At the r2SCAN level, tetragonal Rh-Cu compound Rh2Cu3 (No. 139) shows a volume of the unit cell of 125.7 Å³ and a number of atoms in the cell of 10.
At the PET-OMat-S (machine-learned potential) level, cubic H3Mg3Sb (No. 221) shows a volume of the unit cell (Z = 1) of 144.7 Å³.
At the r²SCAN+D3(BJ)-ATM level, orthorhombic Zr-Mo compound Zr3Mo (No. 65) shows a unit cell volume (Z = 4) of 327.6 Å³.
According to r²SCAN+rVV10, trigonal Ge2O7Pb2Rb2 (No. 164) has a volume of the unit cell of 235.4 Å³ and a number of atoms in the cell of 13.
According to HSEsol, tetragonal SbTe (No. 139) has a unit-cell volume (8 atoms) of 242.6 Å³.
According to PBEsol, α-titanium has a unit cell volume of 33.27 Å³ and a number of atoms in the cell of 2.
According to r²SCAN+rVV10, tetragonal Hf-Ni-Sn compound Hf4NiSn (No. 124) has a unit cell volume of 238.9 Å³ and a number of atoms in the cell of 12.
According to r²SCAN+rVV10, hexagonal GeKSb (No. 186) has a cell volume V of 189.1 Å³, a number of formula units Z of 2 and a volume per atom of 31.51 Å³.
At the PBEsol level, tetragonal Li3GaN2 (lithium gallium nitride) (No. 141) shows a unit-cell volume of 542.3 Å³ and a number of atoms in the cell of 48.
According to PET-OMAD-S (machine-learned potential), rhombohedral Ta4B3 (tantalum boride) (No. 160) has a cell volume V (hexagonal axes) of 274.5 Å³ and a number of atoms in the cell of 21.
According to MACE-MPA-0 (machine-learned potential), tetragonal Pt-Li compound Pt8Li (No. 139) has a conventional cell volume (18 atoms) of 272.8 Å³.
At the HSE06 level, tetragonal BrINa2 (No. 123) shows a cell volume of 123.6 Å³, a number of formula units Z of 1 and a volume per atom of 30.90 Å³.
According to r²SCAN+SOC, orthorhombic La2GaSi (lanthanum gallium silicide) (No. 26) has a unit cell volume of 214.9 Å³ and a number of formula units Z of 2.
At the r2SCAN level, Ca2FeRu3Si2P2 (Cm) shows a cell volume V (Z = 4) of 637.6 Å³.
At the PBEsol level, SrSi2 (R-3m) shows a unit cell volume (hexagonal axes, Z = 6) of 423.6 Å³.
According to PBEsol, Y4N3 (Pm-3m) has a cell volume (7 atoms) of 114.4 Å³.